Simulation summary

Task: estimate the phonons alone in r²SCAN, at 300 K result for intermetallic PdBe4Al [F-43m, cubic] (spin-orbit: if heavy).
Answer: resistivity due to electron-phonon scattering at room temperature 9.61 micro-ohm cm and electron mean free path λ at room temperature (r2SCAN, with any SOC correction) 15.1 nm

Q: What does phonons alone in PBEsol, with the spins held in order, at 300 K give for intermetallic Mn2Al3 [I4/mmm, tetragonal]?
A: The resistivity due to electron-phonon scattering at room temperature is 27.02 micro-ohm cm and the electron MFP for e-ph scattering ℓe-ph(300 K) is 6.8 nm.
In experiments on Mn2Al3 (phase not stated), the resistivity is 500 μΩ cm (298 K).

Q: What does phonons alone in r²SCAN, at 300 K give for Zr3GeN [Cmcm, orthorhombic] (spin-orbit: if heavy)?
A: The resistivity due to electron-phonon scattering at room temperature is 36.78 micro-ohm cm and the electron mean free path λ at room temperature (r2SCAN, with any SOC correction) is 5.6 nm.